Crystal & Symmetry & Method & Remark & Result \\
\hline
CaFe$_{3}$O$_{5}$ & C2/m & r2SCAN & - & volume of the conventional unit cell (Z = 4) 408.6 Å³ \\
Ge3Se4Br4 & P-42m & r²SCAN+rVV10 & - & volume of the conventional unit cell (Z = 1) 376.2 Å³ \\
KAgH$_{3}$ & I4/mmm & vdW-DF2 & - & volume of the conventional unit cell (Z = 4) 309.1 Å³; volume per atom 15.46 Å³ \\
Ba5Au & P4/mmm & r2SCAN & - & volume of the conventional unit cell (Z = 1) 319.6 Å³ \\
C & R$\bar{3}$m & vdW-DF-cx & - & volume of the conventional unit cell (hexagonal axes, 12 atoms) 105.5 Å³; volume per atom 8.794 Å³ \\
Mg2PbSnS4 & P2/m & MACE-MPA-0 (machine-learned potential) & - & volume of the conventional unit cell 175.7 Å³; number of formula units Z 1; volume per atom 21.96 Å³ \\
MoPbO$_{4}$ & P2$_{1}$3 & GAM & - & volume of the conventional unit cell (24 atoms) 437.2 Å³; volume per atom 18.21 Å³ \\
PbGe$_{7}$ & I$\bar{4}$2m & LDA & - & volume of the conventional unit cell 376.3 Å³; number of formula units Z 2 \\
Li$_{2}$SeBr$_{6}$ & P$\bar{3}$1m & r²SCAN+rVV10 & - & volume of the conventional unit cell (Z = 1) 234.4 Å³; volume per atom 26.04 Å³ \\
MnSnF$_{6}$ & Fm$\bar{3}$m & r2SCAN & - & volume of the conventional unit cell (Z = 4) 535.7 Å³ \\
KTbO$_{2}$ & R$\bar{3}$m & HSE06 & - & volume of the conventional unit cell (hexagonal axes) 195.5 Å³; number of formula units Z 3 \\
SrIr$_{3}$Zn$_{2}$ & P6/mmm & r2SCAN & - & volume of the conventional unit cell (Z = 1) 104.8 Å³ \\
SnHfS2Se2 & P3m1 & optB88-vdW & - & volume of the conventional unit cell 149.6 Å³; number of atoms in the cell 6; volume per atom 24.94 Å³ \\
Sc4Ir & P-1 & vdW-DF3-opt1 & - & volume of the conventional unit cell 103.3 Å³; number of atoms in the cell 5 \\
Mg$_{3}$ZnO$_{4}$ & Cmmm & WC & - & volume of the conventional unit cell 152.9 Å³; number of formula units Z 2 \\
HfVTiO$_{6}$ & P3m1 & MACE-MPA-0 (machine-learned potential) & - & volume of the conventional unit cell 88.80 Å³; number of formula units Z 1 \\
NbMoWCrN$_{2}$ & P4mm & PBEsol & - & volume of the conventional unit cell (Z = 1) 69.87 Å³; volume per atom 11.64 Å³ \\
hcp V & P63/mmc & SevenNet-l3i5 (machine-learned potential) & - & volume of the conventional unit cell (2 atoms) 27.76 Å³; volume per atom 13.88 Å³ \\
Hg6TeS2Se3 & Cm & PBE & - & volume of the conventional unit cell 744.5 Å³; number of atoms in the cell 24 \\
TiTa2W & P4/mmm & SevenNet-l3i5 (machine-learned potential) & - & volume of the conventional unit cell 68.97 Å³; number of atoms in the cell 4 \\
Ba$_{4}$SrCaO$_{6}$ & C2/m & MACE-MPA-0 (machine-learned potential) & - & volume of the conventional unit cell 475.1 Å³; number of formula units Z 2 \\
CoAgSb$_{6}$ & R$\bar{3}$ & HSE06 & - & volume of the conventional unit cell (hexagonal axes, Z = 3) 582.2 Å³; volume per atom 24.26 Å³ \\
PtPdSi$_{2}$ & Pmc2$_{1}$ & LDA & - & volume of the conventional unit cell 115.6 Å³; number of atoms in the cell 8; volume per atom 14.45 Å³ \\
AgCoS$_{2}$ & R$\bar{3}$m & PBEsol & - & volume of the conventional unit cell (hexagonal axes) 198.5 Å³; number of atoms in the cell 12 \\
Bi2STeSe & P2/m, monoclinic & r²SCAN+rVV10 & - & volume of the conventional unit cell 300.4 Å³; number of atoms in the cell 10 \\
ZrRhSi & P$\bar{6}$2m & r2SCAN & - & volume of the conventional unit cell (Z = 3) 143.5 Å³; volume per atom 15.95 Å³ \\
Sc4Sb2O & I4/mmm & PBE & - & volume of the conventional unit cell (14 atoms) 282.2 Å³ \\
MgPtAgIn & F$\bar{4}$3m & rSCAN & - & volume of the conventional unit cell (16 atoms) 280.9 Å³; volume per atom 17.56 Å³ \\
Sc$_{4}$As$_{3}$Se & Pm$\bar{3}$m & MACE-MPA-0 (machine-learned potential) & - & volume of the conventional unit cell (8 atoms) 164.0 Å³; volume per atom 20.50 Å³ \\
UPt$_{4}$Cd & F$\bar{4}$3m & rVV10 & not the ground state & volume of the conventional unit cell (24 atoms) 454.8 Å³; volume per atom 18.95 Å³ \\
SiO(SO$_{3}$) & Pna2$_{1}$ & r²SCAN+rVV10 & - & volume of the conventional unit cell 329.3 Å³; number of atoms in the cell 24 \\
MgZnO$_{2}$ & Cm & PET-OMat-S (machine-learned potential) & - & volume of the conventional unit cell 196.9 Å³; number of formula units Z 4 \\